When CuIn2La6 (space group #189) is calculated with DFT (r2SCAN), the resistivity times mean free path along worst axis is 61.9 ×10⁻¹⁶ Ω m². We ran DFT (r2SCAN) on Mg2PtAl3 (space group P63/mmc) and found that its resistivity times mean free path along worst axis is 17.0 ×10⁻¹⁶ Ω m². When La6Bi2Sb3Se (space group C2/m) is calculated with r2SCAN+rVV10, the resistivity times mean free path along worst axis is 60.2 ×10⁻¹⁶ Ω m². We ran DFT (r2SCAN) on La4RuSi (space group #15) and found that its resistivity times mean free path along worst axis is 44.9 ×10⁻¹⁶ Ω m² and its spin polarisation of current is 13 %.